When the (110) surface plane of yttrium gallium garnet (Ga5O12Y3) is calculated with r2SCAN meta-GGA, the surface energy is 2.07 J/m2.

When a film of CuAl (001) [C2/m] on Ti (0001) [P63/mmc] is calculated with r2SCAN+rVV10, the work of separation is 3.66 J/m², the shortest distance across is 2.55 Å and the contact potential is -0.70 eV.

When a (110)-oriented tetragonal O4TiTl4 surface (I-4) is calculated with r2SCAN+rVV10, the surface ionization energy is 4.60 eV.

We ran r2SCAN with HSE06 band edges on a Cl substitutional on O in tetragonal CaCu2O4 (I41/a) (remark: further charges may be stable) and found that its unpaired electrons (charge +1) is 0.00 and its unpaired electrons (charge 0) is 1.